Sr2GaAlSe5 (No. 36) was studied in r²SCAN+rVV10, where its energy above hull (E_hull) equals 67 meV atom⁻¹, its cohesive energy E_c equals 4.20 eV per atom and its density equals 4.91 g cm⁻³. Within r²SCAN+rVV10 with HSE06 band edges, N on S's site in MgCd4S5 (R3m) (site 3a at 0 0 0.35) (remark: further charges may be stable) is found to have a (0/-1) charge transition level above the VBM of 0.57 eV and a (0/-1) charge transition level below the CBM of 1.82 eV. Co3VSe2S2 (No. 35) was studied in DFT (r2SCAN), where its band gap pressure coefficient equals -33.6 meV/GPa, its calculated dE_g/d ln V equals 1.36 eV, its calculated volume deformation potential of the minimum direct band gap equals 1.35 eV, its logarithmic volume derivative of the magnetic moment equals 0.48 and its B equals 40.3 GPa. Within PET-OMat-S (machine-learned potential), Ti3AuIn2 (P4/mmm) (-1.5% biaxial strain in the (001) plane) is found to have an E(ε) − E(0) of 4.239 meV atom⁻¹ and an average in-plane stress (tensile positive) of -2.491 GPa. Within DFT (r2SCAN), WRe2C (No. 194) is found to have a magnetization M of 0.0 μB/atom. Within HSE12s, the (010) face of VMo3 (No. 71) (10.9 Å thick) (remark: doubtful: it includes the strain energy of another functional's geometry) is found to have a surface energy σ of 3.3 J/m^2. Within DFT (r2SCAN), Mg3Pd2Pt (No. 164) is found to have an average partial charge on magnesium by Bader partitioning of 1.60 e, an average partial charge on palladium by Bader partitioning of -1.37 e and an average partial charge on platinum by Bader partitioning of -2.06 e. ScPd5Pt6 (Immm) was studied in DFT (r2SCAN), where its enthalpy of formation equals -0.4 eV per atom. Ba3YIr2O9 (P63/mmc) was studied in DFT (r2SCAN), where its G equals 46.6 GPa, its elastic modulus (E) equals 125 GPa, its Poisson's ratio (μ) equals 0.34, its density equals 7.84 g cm⁻³, its B equals 133 GPa and its elastic anisotropy (universal index) equals 0.38. Within r²SCAN+rVV10, a-As0.12Se0.88 (remark: a learned potential made the glass; its conductivities tend to be high) is found to have a minimum thermal conductivity at 300 K (Cahill-Pohl model) of 0.23 W m-1 K-1, a high-temperature limit of the Cahill-Pohl minimum thermal conductivity of 0.23 W m-1 K-1, a longitudinal sound velocity of 2.01 km s⁻¹ and a shear-wave velocity V_S of 1.04 km s⁻¹. BaPd2In3 (No. 63) was studied in DFT (r2SCAN), where its mean imaginary relative permittivity ε″ due to interband transitions in the 800–2500 nm range equals 31.8, its average 700–1350 nm optical absorption per particle volume for a small spherical nanoparticle in water equals 6.6 μm² per μm³ and its average 400–700 nm optical absorption per particle volume for a small spherical nanoparticle in water equals 21.4 μm² per μm³. Pd7AgTe2 (No. 139) was studied in DFT (r2SCAN), where its imaginary part of the dielectric constant due to interband transitions at 0.5 eV equals 94, its imaginary part of the dielectric constant due to interband transitions at 0.75 eV equals 48, its imaginary part of the dielectric constant due to interband transitions at 1 eV equals 36, its imaginary part of the dielectric constant due to interband transitions at 1.25 eV equals 26, its imaginary part of the dielectric constant due to interband transitions at 1.5 eV equals 22 and its imaginary part of the dielectric constant due to interband transitions at 2 eV equals 20. KHBr2 (No. 166) (-3.6% uniaxial deformation along [1-100]) was studied in DFT-PBEsol, where its volume per atom equals 35 A^3/atom. ScAg2Sn (No. 59) was studied in DFT (r2SCAN), where its elastic modulus c44 equals 22.7 GPa, its elastic modulus c55 equals 32.2 GPa and its elastic modulus c66 equals 37.8 GPa. HfTi2Pd2 (No. 139) was studied in DFT (r2SCAN), where its size of the spin moment per hafnium atom with spin-orbit interaction included equals 0.18 μB and its total spin magnetic moment with spin-orbit coupling equals 0.26 μB per formula unit. Within hybrid DFT (HSE06), the point defect Ca_{La} in a-La–O (40 at.% La and 60 at.% O) (mean across sites) (remark: this method missed its lab check; a learned potential made the glass; only 1 of 6 sites gave a value) is found to have an E_t − E_V, vertical transition -1 → 0 of -0.06 eV and a vertical trap depth below the conduction band edge for q = -1 → 0 of 4.88 eV. Cs2TlI5 (I4mm) was studied in r²SCAN+rVV10, where its m_e* equals 0.32 m_e. Within r²SCAN and HSE06, Sr2ZnIrO6 (No. 2) is found to have a band center of the strongest IR absorption of 618 cm^-1, an intensity of the strongest IR band of 1678 km/mol, a total integrated IR intensity of 10154 km/mol and a highest polar LO phonon frequency of 741 cm^-1. Zr8C5 (No. 166) was studied in r²SCAN, from the optical spectrum, where its conduction-electron plasma energy equals 2.16 eV. Within DFT (r2SCAN), La4Ti3O12 (No. 148) is found to have a density of 6.32 g cm⁻³, an E_hull (compound itself excluded from the hull) of 10 meV atom⁻¹ and a cohesive energy E_c of 7.00 eV per atom. Within optB88-vdW, RbAlSi (No. 187) is found to have a lowest zone-centre optic mode frequency (negative when imaginary) of 83.88 cm^-1. YNi6Si4 (No. 187) was studied in DFT (r2SCAN), where its G equals 80.8 GPa, its elastic modulus (E) equals 212 GPa, its Poisson's ratio (μ) equals 0.31, its density equals 6.72 g cm⁻³, its B equals 186 GPa and its elastic anisotropy (universal index) equals 0.08. Hf2Ti2CN3 (No. 156) was studied in hybrid DFT (HSE06), where its density of electronic states g(E) within roughly 0.2 eV on either side of the Fermi level equals 0.233 states/eV per atom. Within r²SCAN shifted to the HSE06 gap, LiZr2N3 (No. 71) is found to have a RI (long-wavelength limit) of 2.85, an optical dielectric constant of 8.10, a 589 nm refractive index of 3.14, a birefringence Δn at long wavelengths of 0.198, a birefringence at 589 nm of 0.291 and a photon energy at which the direct absorption coefficient reaches 1 μm⁻¹ of 2.55 eV. CuGaC4N4 (No. 215) was studied in DFT (r2SCAN), where its enthalpy of formation equals 0.3 eV per atom. Ca16GeV15O48 (No. 2) was studied in r²SCAN+U (remark: the magnetic order is undecided), where its maximum on-site magnetic moment equals 0.84 μB, its saturation magnetization equals 0.20 T and its energy of the lowest non-ferromagnetic order relative to the ferromagnetic state equals 0.0 meV per magnetic atom. Within r²SCAN+rVV10, GdNi2Ga (No. 51) is found to have a G of 51 GPa and an elastic modulus (E) of 132 GPa. a-ZrScHfOxNy (Zr:Sc:Hf = 49:32:19, O:N = 91:9) was studied in r²SCAN+rVV10 (remark: a learned potential made the glass), where its density equals 5.806 g cm⁻³, its elastic modulus (E) equals 149.543 GPa, its average cation coordination number equals 6.181, its average bond length d_avg equals 2.125 Å and its formation energy E_f equals -3.521 eV per atom. ordered PbS0.2Te0.8 (No. 166) (+2.25% (11-20) biaxial strain) was studied in DFT-PBEsol, where its directionally averaged hole effective mass (harmonic mean) equals 0.119 m_e, its E(ε) − E(0) equals 8.331 meV atom⁻¹ and its average in-plane stress (tensile positive) equals 1.815 GPa. EuAl2S4 (No. 66) (at T = 600 K) was studied in DFT (r2SCAN), where its lattice contribution to the thermal conductivity equals 2.0 W m-1 K-1, its phonon thermal conductivity of the isotopically pure crystal equals 2.0 W m-1 K-1, its κ_L at 100 nm grain size equals 1.7 W m-1 K-1, its thermal diffusivity α (lattice only) equals 1.2 mm²/s, its constant-volume heat capacity equals 1.72 MJ/(m³ K) and its specific-heat-weighted anharmonic phonon linewidth in percent of frequency equals 3.6. Ti3VS8 (No. 71) was studied in DFT (LDA), where its magnetization M equals 0.0 μB/atom. Within DFT (r2SCAN), AgZn2InS4 (I-42m) is found to have a largest linear electro-optic coefficient of 2.89 pm/V, a maximum electro-optic figure of merit n³r of 42.4 pm/V and a largest n³r divided by the dielectric constant along the field of 4.64 pm/V.